Simulation summary

Crystal; Space group; Method; Result
N2SeZr2; P63/mmc; r2SCAN+rVV10; "mass per unit volume 6.32 g/cm3; energy relative to competing phases -162 meV atom⁻¹; cohesive energy of the solid 6.80 eV atom⁻¹"
Br2Cl11P; C2; r2SCAN+D3; enthalpy of formation -0.44 eV atom⁻¹
DyNi4B4; P42/nmc; DFT-PBE; "mass per unit volume 8.15 g/cm3; energy relative to competing phases 38 meV atom⁻¹; total DOS at the Fermi energy 0.66 per eV per atom"
Mo3Tc4Zr; Im-3m; isotropic Eliashberg theory in PBEsol; superconducting T_c within the isotropic approximation to Eliashberg theory 10.4 K